DFT results

Within r²SCAN, Cu2Pt2Ti in #12 is found to have a L* value of 80, an a* value of -2, a yellowness (b*) of 2 and a C*_ab of 2. GaZnPtIr in #47 was studied in r²SCAN, where its L* value equals 77, its a* value equals 0.00, its yellowness (b*) equals 4 and its C*_ab equals 4. Within r²SCAN, CdAu3Mg2Y3 in #38 is found to have a L* value of 83, an a* value of -4, a yellowness (b*) of 6 and a C*_ab of 7. Ga6CuRh in #65 was studied in r²SCAN, where its L* value equals 82, its a* value equals 5, its yellowness (b*) equals 0.00 and its C*_ab equals 5. Ru5CuAl6 in Immm was studied in r²SCAN, where its L* value equals 72, its a* value equals 0.00, its yellowness (b*) equals 1 and its C*_ab equals 1. Heusler InAu2Y was studied in r²SCAN, where its L* value equals 89, its a* value equals -4, its yellowness (b*) equals 19 and its C*_ab equals 20. RhScSb in #216 was studied in r²SCAN, where its L* value equals 68, its a* value equals 0.00, its yellowness (b*) equals -9 and its C*_ab equals 9. ScY2As3 in #164 was studied in r²SCAN, where its L* value equals 68, its a* value equals -1, its yellowness (b*) equals 1 and its C*_ab equals 1. Within r²SCAN, AlZr2Sb3 in #115 is found to have a L* value of 73, an a* value of -2, a yellowness (b*) of -3 and a C*_ab of 4. Within r²SCAN, Mg2PdBi2 in Ibam is found to have a L* value of 65, an a* value of 11, a yellowness (b*) of -14 and a C*_ab of 18. Within r²SCAN, Rh8Fe in #139 is found to have a L* value of 92, an a* value of 0.00, a yellowness (b*) of 2 and a C*_ab of 2. Within r²SCAN, ScPdZnAl in F-43m is found to have a L* value of 76, an a* value of 4, a yellowness (b*) of 19 and a C*_ab of 19. Ag6AuSb in P-1 was studied in r²SCAN, where its L* value equals 85, its a* value equals 2, its yellowness (b*) equals 2 and its C*_ab equals 3. Ni2RuCu in P4/mmm was studied in r²SCAN, where its L* value equals 89, its a* value equals -1, its yellowness (b*) equals 5 and its C*_ab equals 5. Within r²SCAN, Ru2Be3 in P4/mbm is found to have a L* value of 76, an a* value of 5, a yellowness (b*) of 3 and a C*_ab of 6. Within r²SCAN, InZnHf4C2 in #187 is found to have a L* value of 70, an a* value of 4, a yellowness (b*) of -1 and a C*_ab of 5. Within r²SCAN, In3Ag3Sc2 in #47 is found to have a L* value of 75, an a* value of 2, a yellowness (b*) of 5 and a C*_ab of 5. Zn4PtPd2 in #65 was studied in r²SCAN, where its L* value equals 82, its a* value equals 4, its yellowness (b*) equals 6 and its C*_ab equals 7. PtRu6V5 in #71 was studied in r²SCAN, where its L* value equals 84, its a* value equals 1, its yellowness (b*) equals -2 and its C*_ab equals 2. Within r²SCAN, AlPt3Ca2Ge4 in #115 is found to have a L* value of 72, an a* value of 5, a yellowness (b*) of 9 and a C*_ab of 10. Within r²SCAN, Nb4CTe5 in #12 is found to have a L* value of 71, an a* value of 0.00, a yellowness (b*) of 1 and a C*_ab of 1. Within r²SCAN, ScMg3Ag2 in Pmc21 is found to have a L* value of 86, an a* value of 1, a yellowness (b*) of 2 and a C*_ab of 2. Within r²SCAN, AlGaTi in #141 is found to have a L* value of 77, an a* value of 1, a yellowness (b*) of 3 and a C*_ab of 3. PtCo5 in #123 was studied in r²SCAN, where its L* value equals 83, its a* value equals 0.00, its yellowness (b*) equals 0.00 and its C*_ab equals 0.00. La2Mo2C3 in C2/m was studied in r²SCAN, where its L* value equals 73, its a* value equals 4, its yellowness (b*) equals 6 and its C*_ab equals 7. Within r²SCAN, AuPd3B in #221 is found to have a L* value of 84, an a* value of -1, a yellowness (b*) of 7 and a C*_ab of 7. LaGa2Bi in P4/mmm was studied in r2SCAN+rVV10, where its L* value equals 87, its a* value equals 3, its yellowness (b*) equals 5 and its C*_ab equals 6. Sr4CdTl3 in I4/mmm was studied in r²SCAN, where its L* value equals 81, its a* value equals 7, its yellowness (b*) equals -3 and its C*_ab equals 8. Within r²SCAN, GaRh2Mg8 in #12 is found to have a L* value of 85, an a* value of -1, a yellowness (b*) of 2 and a C*_ab of 2. Within r²SCAN, Al3PdRhNiHf3 in #174 is found to have a L* value of 79, an a* value of -2, a yellowness (b*) of 1 and a C*_ab of 2. In2Rh3S2 in #166 was studied in r²SCAN, where its L* value equals 73, its a* value equals 3, its yellowness (b*) equals 5 and its C*_ab equals 6. Within r²SCAN, Al2Pt4MgY in #166 is found to have a L* value of 86, an a* value of -3, a yellowness (b*) of 9 and a C*_ab of 9.